Simulation summary

DFT-r2SCAN run on InPt4Fe3 in Pmmm finished: unit cell volume = 118.6 Å³, number of formula units Z = 1
PET-OMat-S (machine-learned potential) run on NiIrRu2Si8 in P2/m finished: cell volume = 179.2 Å³, number of atoms in the cell = 12
PET-MAD-S 1.6 (machine-learned potential) run on RbCsH2 in P4/mmm finished: volume of the conventional unit cell = 102.8 Å³, number of formula units Z = 1, volume per atom = 25.70 Å³
DFT-r2SCAN run on Mo2V3Hf2 in C2/m finished: unit-cell volume = 225.4 Å³, number of atoms in the cell = 14
r2SCAN+rVV10 run on Hf2Sc5CsS12 in C2/m finished: conventional cell volume (40 atoms) = 1010 Å³
PET-OMat-S (machine-learned potential) run on Cd2PtPd3 in P4/mmm finished: unit cell volume = 100.6 Å³, number of formula units Z = 1
r2SCAN+rVV10 run on Bi4Au2Sr in Cmmm finished: volume of the conventional unit cell = 404.9 Å³, number of formula units Z = 2, volume per atom = 28.92 Å³
r2SCAN+U run on V3Ra2K2F12 in P3m1 finished: cell volume V (19 atoms) = 290.3 Å³
DFT-r2SCAN run on Ti2InOTe2 in P4/mmm finished: cell volume (6 atoms) = 139.4 Å³
MACE-MPA-0 (a learned potential that was trained on PBE), at its own relaxed structure and not DFT's run on B33 NiZr finished: unit-cell volume (8 atoms) = 134.7 Å³
DFT-PBEsol run on silver tantalate in R-3c finished: unit cell volume (hexagonal axes) = 359.1 Å³, number of atoms in the cell = 30, volume per atom = 11.97 Å³
DFT-r2SCAN run on ZnLa2O4 in P4/nmm finished: cell volume V (14 atoms) = 201.6 Å³, volume per atom = 14.40 Å³
r2SCAN+D3(BJ) run on 2H-tungsten disulfide in P63/mmc finished: unit cell volume (6 atoms) = 107.8 Å³
DFT-PBEsol run on Bi2NiGd in P4/nmm finished: unit-cell volume (Z = 2) = 187.6 Å³, volume per atom = 23.45 Å³
DFT-r2SCAN run on Pt4ScHfMg2Sr2 in C222 finished: cell volume V (Z = 2) = 448.9 Å³, volume per atom = 22.45 Å³
GFN1-xTB (tight binding) run on Mo2Nb2S7Se in P3m1 (remark: doubtful: it relaxed to a cell whose proportions differ from the given one's by over 8%) finished: volume of the conventional unit cell (12 atoms) = 205.9 Å³
DFT-PBE run on AlNi2Si in Pmc21 finished: unit-cell volume (8 atoms) = 101.3 Å³
DFT-PBEsol run on ordered Ta0.25Nb0.75O2 in Cmmm finished: unit-cell volume = 278.9 Å³, number of atoms in the cell = 24
DFT-r2SCAN run on PdHfSc2 in P4/mmm finished: unit cell volume = 81.63 Å³, number of atoms in the cell = 4
DFT-r2SCAN run on TiLa2O3S2 in Cm finished: volume of the conventional unit cell = 303.7 Å³, number of formula units Z = 2
DFT-r2SCAN run on magnesium acetylide in P42/mnm finished: cell volume (6 atoms) = 76.44 Å³
DFT-PBE run on barium fluoride in P21/m finished: conventional cell volume = 341.1 Å³, number of atoms in the cell = 18
DFT-r2SCAN run on AlPt4 in I4/m finished: volume of the unit cell = 150.3 Å³, number of formula units Z = 2
DFT-PBEsol run on Pd4GeGa in P-6m2 finished: volume of the conventional unit cell = 86.87 Å³, number of atoms in the cell = 6, volume per atom = 14.48 Å³
PET-OMat-S (machine-learned potential) run on NiHfGeSi in Pm finished: unit cell volume = 125.7 Å³, number of formula units Z = 2, volume per atom = 15.71 Å³
DFT-PBE run on AlGa2NAs2 in I-4m2 finished: conventional cell volume (12 atoms) = 228.9 Å³, volume per atom = 19.08 Å³
r2SCAN+D4 run on IrZrLa in P4/nmm finished: unit cell volume (6 atoms) = 147.8 Å³, volume per atom = 24.64 Å³
rev-vdW-DF2 run on InZnTlI2Br4 in C2 finished: cell volume V = 635.5 Å³, number of formula units Z = 2
DFT-PBEsol run on Re2CoB2 in P4/mbm finished: unit-cell volume (Z = 2) = 97.84 Å³
DFT-PBEsol run on ZnIr2Sn2 in P-3m1 finished: unit cell volume = 89.54 Å³, number of atoms in the cell = 5
DFT-HSE06 run on RhCo3 in Pm-3m finished: unit cell volume (Z = 1) = 48.99 Å³
SevenNet-l3i5 (machine-learned potential) run on AgRb5O2Te in P4/mmm finished: volume of the unit cell = 315.3 Å³, number of atoms in the cell = 9